{"compound": "silver fluoride Ag5F7", "space_group": "No. 2", "method": "HSE06", "maximum absolute local magnetic moment on Ag (atomic-sphere integration) [Bohr magnetons]": 0.57, "maximum absolute local magnetic moment on F (atomic-sphere integration) [Bohr magnetons]": 0.15}
{"compound": "europium plutonium molybdenum oxide Eu2PuMoO6", "space_group": "No. 12", "method": "HSE06", "maximum absolute local magnetic moment on Eu (atomic-sphere integration) [Bohr magnetons]": 6.54, "maximum absolute local magnetic moment on Pu (atomic-sphere integration) [Bohr magnetons]": 3.68, "maximum absolute local magnetic moment on Mo (atomic-sphere integration) [Bohr magnetons]": 1.43}
{"compound": "Sr6Mn3FeO14", "space_group": "Amm2", "method": "HSE06", "maximum absolute local magnetic moment on Fe (atomic-sphere integration) [Bohr magnetons]": 3.46, "maximum absolute local magnetic moment on Mn (atomic-sphere integration) [Bohr magnetons]": 2.79}
{"compound": "rubidium cadmium manganese fluoride Rb2CdMnF6", "space_group": "No. 225", "method": "HSE06", "maximum absolute local magnetic moment on Mn (atomic-sphere integration) [Bohr magnetons]": 4.26}
{"compound": "LiMn(AsO4)(CO3)", "space_group": "P21", "method": "HSE06", "maximum absolute local magnetic moment on Mn (atomic-sphere integration) [Bohr magnetons]": 2.67}
{"compound": "KFeTi2O6", "space_group": "C2/c", "method": "HSE06", "maximum absolute local magnetic moment on Fe (atomic-sphere integration) [Bohr magnetons]": 3.81, "maximum absolute local magnetic moment on O (atomic-sphere integration) [Bohr magnetons]": 0.13}
{"compound": "strontium cobalt titanium oxide Sr2CoTiO6", "space_group": "No. 225", "method": "HSE06", "maximum absolute local magnetic moment on Co (atomic-sphere integration) [Bohr magnetons]": 0.97}
{"compound": "nickel iridium chloride NiIrCl6", "space_group": "No. 163", "method": "HSE06", "maximum absolute local magnetic moment on Ni (atomic-sphere integration) [Bohr magnetons]": 1.66, "maximum absolute local magnetic moment on Ir (atomic-sphere integration) [Bohr magnetons]": 0.58}
{"compound": "cesium nickel gold bromide Cs2NiAuBr6", "space_group": "No. 139", "method": "HSE06", "maximum absolute local magnetic moment on Ni (atomic-sphere integration) [Bohr magnetons]": 1.55, "maximum absolute local magnetic moment on Au (atomic-sphere integration) [Bohr magnetons]": 0.30}
{"compound": "beta-KCeF4", "method": "HSE06", "maximum absolute local magnetic moment on Ce (atomic-sphere integration) [Bohr magnetons]": 0.94}
{"compound": "ferrous pyrophosphate", "space_group": "No. 2", "method": "HSE06", "maximum absolute local magnetic moment on Fe (atomic-sphere integration) [Bohr magnetons]": 3.43}
{"compound": "rubidium indium tungsten fluoride Rb2InWF6", "space_group": "No. 225", "method": "HSE06", "maximum absolute local magnetic moment on W (atomic-sphere integration) [Bohr magnetons]": 1.49}